Calculated properties

According to HSE06 hybrid DFT, Am$_4$AsP$_3$ (Pm$\bar{3}$m, No. 221) has a theoretical bandgap of 0.00 eV.
According to HSE06 hybrid DFT, CsAgBr$_2$ (P4/mmm, No. 123) has a theoretical bandgap of 2.37 eV.
At the RS-DDH level, tin sesquioxide (P2$_1$/c, No. 14) shows a theoretical bandgap of 2.27 eV.
At the HSE06 hybrid DFT level, Rb$_2$Sr$_2$(CO$_3$)$_3$ (I2$_1$3, No. 199) shows a theoretical bandgap of 6.47 eV.
At the HSE06 hybrid DFT level, RbNaTiF$_6$ (P312, No. 149) shows a theoretical bandgap of 7.32 eV.
At the r2SCAN meta-GGA level, Zr$_3$Rh$_2$Zn (P4/mmm, No. 123) shows a theoretical bandgap of 0.00 eV.
At the r2SCAN+rVV10+SOC level, PbZn$_3$S$_4$ (P$\bar{4}$3m, No. 215) shows a theoretical bandgap of 0.96 eV.
According to r2SCAN-L, W$_3$Si$_2$ (P4/mbm, No. 127) ((001) in-plane biaxial strain of -1%) has a theoretical bandgap of 0.00 eV.
At the HSE06 hybrid DFT level, CaMg$_4$Ge$_3$ (P4/mmm, No. 123) shows a theoretical bandgap of 0.00 eV.
According to HSE03, a Ta$_3$Nb$_3$Pt$_2$(10$\bar{1}$0) slab (R32, No. 155) (thickness t = 6.3 Å) has a theoretical bandgap of 0.00 eV.
According to B3PW91, MgP2 (Cmce) has a theoretical bandgap of 1.86 eV.
At the DFT-LDA level, HfZr$_2$S$_2$Se$_2$Te$_2$ (Cm, No. 8) ((001) in-plane biaxial strain of +2.4%) shows a theoretical bandgap of 0.00 eV.
At the HSE06 hybrid DFT level, Cs$_2$ZnSe$_2$ (Ibam, No. 72) shows a theoretical bandgap of 3.25 eV.
According to HISS, HfTi2N2 (Immm) (at 7.5 GPa) has a theoretical bandgap of 0.00 eV.
At the HSE06 hybrid DFT level, Ce$_2$AlTaN$_5$ (Cmc2$_1$, No. 36) shows a theoretical bandgap of 0.00 eV.
According to r2SCAN+rVV10, La$_4$IrAsS$_2$ (P2/m, No. 10) has a theoretical bandgap of 0.00 eV.
According to HSE06 hybrid DFT, Ba$_4$PtHgI$_2$ (P2/m, No. 10) has a theoretical bandgap of 0.00 eV.
At the r2SCAN meta-GGA level, CsKTl$_2$F$_4$ (P2/m, No. 10) shows a theoretical bandgap of 3.35 eV.
According to PBEsol+DMFT, FeRuPt$_4$ (Cmmm, No. 65) has a theoretical bandgap of 0.00 eV.
According to OFR2, ScCu$_4$In (F$\bar{4}$3m, No. 216) (+2.4% [001] uniaxial strain) has a theoretical bandgap of 0.00 eV.
According to HSE06 hybrid DFT, C11H12N2O3S (P-1) has a theoretical bandgap of 3.66 eV.
Experimentally, HgSe (F-43m) has a band gap of 0.0 eV (zero-gap material). At the HSE06 hybrid DFT level, mercury selenide (Pmmn, No. 59) shows a theoretical bandgap of 0.45 eV.
According to DFT (PBEsol), LiNaBi2Te4 (P2/m) has a theoretical bandgap of 1.04 eV.
At the HSE06 hybrid DFT level, NaLi$_2$TlBr$_6$ (R3, No. 146) shows a theoretical bandgap of 2.58 eV.